r²SCAN-L predicts that Sc4AlC2Pb in P-6m2 has a density of states N(E) averaged over approximately EF ± 0.2 eV of 0.303 states/eV per atom.
LDA predicts that Sc4CoCu3 in P4/mmm (-3.6% biaxial strain in the (001) plane) has a density of states N(E) averaged over approximately EF ± 0.2 eV of 0.771 states/eV per atom, a spin polarization P close to the Fermi level of 1.36 % and a mean biaxial stress (tension positive) of -4.907 GPa.
HSE12s gives NiAs-type AlP in P63/mmc (at 2 GPa) a density of states N(E) averaged over approximately EF ± 0.2 eV of 0.098 states/eV per atom.
rSCAN predicts that Sc5As4Te in Immm has a density of states N(E) averaged over approximately EF ± 0.2 eV of 0.211 states/eV per atom.
optB88-vdW gives HfZr2PtAu2Al3 in Amm2 (-3% isotropic strain within the (001) plane) a density of states N(E) averaged over approximately EF ± 0.2 eV of 0.378 states/eV per atom, a strain energy Es of 25.33 meV/atom and a mean biaxial stress (tension positive) of -7.450 GPa.
r2SCAN gives LaAu2Cd2 in I4/mmm a density of states N(E) averaged over approximately EF ± 0.2 eV of 0.503 states/eV per atom.
PBEsol gives VCo6Ge in P4/mmm (-0.5% isotropic strain within the (001) plane) a density of states N(E) averaged over approximately EF ± 0.2 eV of 1.207 states/eV per atom, a spin polarization P close to the Fermi level of -51.03 %, a largest local spin magnetic moment μ_spin of 1.451 μ_B, a strain energy Es of 0.360 meV/atom and a mean biaxial stress (tension positive) of -1.058 GPa.
HSE06 gives V4ZnC2P in P-6m2 a density of states N(E) averaged over approximately EF ± 0.2 eV of 0.306 states/eV per atom.
HSE06 gives Lu2RuIr in Fm-3m a density of states N(E) averaged over approximately EF ± 0.2 eV of 0.363 states/eV per atom, a mean carrier speed at the Fermi energy of 9.541 10⁵ m/s, a νH of 0.265, a longitudinal sound velocity vl (polycrystalline) of 4.200 km s⁻¹, a transverse elastic wave velocity in the polycrystal of 2.376 km s⁻¹ and a Debye temperature from elastic wave velocities of 297.6 K.
PBEsol gives Pt3SSe3Te2 in Cm a density of states N(E) averaged over approximately EF ± 0.2 eV of 0.317 states/eV per atom.
TPSS predicts that hcp Ag in P63/mmc (-1% isotropic strain within the (11-20) plane) has a density of states N(E) averaged over approximately EF ± 0.2 eV of 0.279 states/eV per atom and a mean carrier speed at the Fermi energy of 13.54 10⁵ m/s.
r2SCAN predicts that Sc4Pd5In in P4/mmm has a density of states N(E) averaged over approximately EF ± 0.2 eV of 0.587 states/eV per atom, a VRH shear modulus G of 39.60 GPa, a Young's modulus (Voigt–Reuss–Hill average) of 107.2 GPa, an elastic stiffness constant C11 of 165.6 GPa, an elastic stiffness constant C12 of 101.2 GPa and an elastic stiffness constant C13 of 99.96 GPa.
SCAN gives LaFeSi3 in I4mm (-4.5% strain along [110], no Poisson relaxation) a density of states N(E) averaged over approximately EF ± 0.2 eV of 0.423 states/eV per atom.
r2SCAN gives Ga2AlAsSb2 in P3m1 (+2.25% uniaxial strain along [0001], other dimensions held) a density of states N(E) averaged over approximately EF ± 0.2 eV of 0.020 states/eV per atom, a strain energy Es of 5.065 meV/atom and a uniaxial normal stress (compression negative) of 2.621 GPa.
HSE06 predicts that the Ti3ZnN(10-10) surface in P63/mmc (9.8 Å thin film) has a density of states N(E) averaged over approximately EF ± 0.2 eV of 0.480 states/eV per atom.
optB86b-vdW gives CuAl5 in P-1 (constrained to the AgAl5 lattice) a density of states N(E) averaged over approximately EF ± 0.2 eV of 0.370 states/eV per atom.